Formula  Symmetry  Method  Result  measured
magnesium cyanamide (MgCN<sub>2</sub>)  R-3m  HSE06 hybrid DFT  theoretical min. direct gap 5.90 eV  -
cesium manganese bromide (CsMnBr<sub>3</sub>)  P6<sub>3</sub>/mmc  r2SCAN+U+rVV10  modulus of elasticity in shear 8.4 GPa; E 21.8 GPa; ν 0.31; mass density 4.45 g/cc; incompressibility K 18.6 GPa; universal anisotropy index A^U 2.2  density = 4.3 g/cm³ (CsNiCl3 type, 298 K, pycnometry)